Calculated properties

## C16H11ClO (P1)
rVV10 results
conventional cell volume: 287.2 Å³
number of formula units Z: 1
volume per atom: 9.903 Å³

## Mg2HgGe (Fm-3m, no. 225)
BLYP results
conventional cell volume: 336.7 Å³
number of atoms in the cell: 16

## Ag16Cu8RuO4(PO4)7 (P1, no. 1)
r2SCAN results
cell volume (64 atoms): 822.4 Å³
volume per atom: 12.85 Å³

## Ca2LaSe3 (Immm, no. 71)
PET-OMAD-S (machine-learned potential) results
unit cell volume: 311.4 Å³
number of formula units Z: 2

## NbCuCo (P63/mmc, no. 194)
PBEsol results
cell volume: 77.98 Å³
number of atoms in the cell: 6

## GaAlO3 (R32, no. 155)
PBEsol results
volume of the conventional unit cell (hexagonal axes, Z = 6): 274.0 Å³

## FrAgSnCl4F2 (C2, no. 5)
PET-MAD-S 1.6+D3(BJ) (machine-learned potential) results
unit cell volume: 491.0 Å³
number of formula units Z: 2

## yuanjiangite (AuSn)
LAK results
unit cell volume (4 atoms): 100.6 Å³